corundum-type V2O3 (R-3c); PBEsol (remark: doubtful); unit cell volume (hexagonal axes, Z = 6) 281.9 Å³
ScGaS2 (R-3m, #166); r2SCAN; cell volume V (hexagonal axes) 251.9 Å³; number of formula units Z 3; volume per atom 20.99 Å³
FrW3Cl9 (P-3, #147); r2SCAN+U+rVV10; volume of the conventional unit cell 662.0 Å³; number of formula units Z 2
InSbTe3 (R3m); vdW-DF-cx; unit cell volume (hexagonal axes, Z = 3) 464.8 Å³
Li4Ag2F11 (P-1, #2); r2SCAN; unit cell volume (Z = 1) 202.0 Å³
Ag (R-3m, #166); r2SCAN; unit cell volume (hexagonal axes) 155.9 Å³; number of atoms in the cell 9
CSi3O8 (C2/m, #12); PBE; conventional cell volume (Z = 2) 191.2 Å³
MgGa2Ge (P4/mmm); PET-OMAD-S (machine-learned potential); unit-cell volume 71.66 Å³; number of formula units Z 1; volume per atom 17.92 Å³
NOClF4 (I4cm, #108); HSE06+D3; volume of the unit cell 399.7 Å³; number of atoms in the cell 28
LiNO3 (R-3c, #167); LDA; unit cell volume (hexagonal axes) 264.2 Å³; number of formula units Z 6; volume per atom 8.808 Å³
Li3NiSb4O12 (P1); r2SCAN; unit-cell volume 214.4 Å³; number of formula units Z 1
Cd2GeSiP4 (I-4, #82); SevenNet-l3i5 (machine-learned potential); unit cell volume 359.7 Å³; number of formula units Z 2